Compound, Symmetry, Case, Method, Remark, Result
Sc4Ag3Sn, P4/mmm, -, r2SCAN meta-GGA, -, reflectance (450 nm) 39 %; reflectance (550 nm) 43 %; reflectance (633 nm) 46 %; reflectance (650 nm) 47 %
CuIn₃As₂Se₂, P4̄m2, -, r2SCAN meta-GGA, -, calculated band gap 0.0 eV
Cr₂AsO₆, P4₂/mnm, -, r2SCAN meta-GGA, -, mean spins with what they induce (Cr) 2.5 μB
In2MoO6, P42/mnm, "O vacancy, site 4f at 0.28 0.28 0", DD-RSH-CAM, further charges may be stable, transition level above valence band (+2/+1) 2.50 eV; transition level below conduction band (+2/+1) 0.61 eV
LaPd₆Sb₄ (lanthanum palladium antimonide), P6̄m2, -, r2SCAN meta-GGA, -, volume 20 Å³/atom
YPd5Al2, I4/mmm, "(100) surface, 10.2 Å film", BEEF-vdW, -, calculated band gap 0.0 eV
Al₃AsTe₃, Cm, 600 K, r2SCAN+rVV10, -, median free path (heat carriers) 20 nm; median speed (heat carriers) 1.7 km/s; median lifetime (heat carriers) 12 ps
RhAl₃ intermetallic, P6₃/mmc, -, r2SCAN meta-GGA, -, bulk modulus 148 GPa